Computed values

Formula, Symmetry, Theory, Electron-phonon coupling constant λ
L12 LaPd3, Pm-3m, linear response in PBEsol, 0.12
LiPdTl2, Fm-3m, linear response in PBEsol, 0.59
Ba2AuTl, Fm-3m, linear response in PBEsol, 0.61
Ti2W, P-3m1, linear response in PBEsol, 1.04
LaPtP, I41md, linear response in PBEsol, 0.49
LiIr2Si, Fm-3m, linear response in r2SCAN, 0.14
LuHg3, Cmcm, linear response in PBEsol, 0.53
NbPd, P4/mmm, linear response in r2SCAN, 0.55
ScIrSi2, Pnma, linear response in PBEsol, 0.18
RaBa, Pm-3m, linear response in PBEsol, 0.27
CaCu2, Imma, linear response in PBEsol, 0.19
PdPt3, P63/mmc, linear response in PBEsol, 0.61